Simulation summary

According to N12, Ir2Pb in Pnma, No. 62 has a conventional cell volume of 203.9 Å³, a number of formula units Z of 4 and a volume per atom of 16.99 Å³.
According to mBEEF, CaAuAs in P-62m, No. 189 has a unit cell volume of 188.8 Å³ and a number of atoms in the cell of 9.
According to r2SCAN+U, KNiF4 in P-62m, No. 189 has a unit cell volume of 251.6 Å³ and a number of atoms in the cell of 18.
At the r2SCAN+rVV10 level, Co2RhBi3 in P6_3/mcm, No. 193 shows a unit cell volume (Z = 2) of 241.4 Å³.
According to DFT-r2SCAN, Na2CuScF6 in Fm-3m, No. 225 has a unit cell volume of 565.9 Å³ and a number of formula units Z of 4.
According to r2SCAN+rVV10, WSi2P4 in P6_3/mmc, No. 194 has a cell volume (Z = 2) of 260.8 Å³ and a volume per atom of 18.63 Å³.
At the SevenNet-l3i5 (machine-learned potential) level, CoGe in P6_3/mmc, No. 194 shows a volume of the conventional unit cell of 56.03 Å³ and a number of formula units Z of 2.
According to DFT-r2SCAN, NaIrSi in P4/nmm, No. 129 has a conventional cell volume (Z = 2) of 113.9 Å³.